DFT results

With r2SCAN, we obtain for NiGaSe2 (P-4m2) a volume of the conventional unit cell of 83.33 Å³ and a number of atoms in the cell of 4.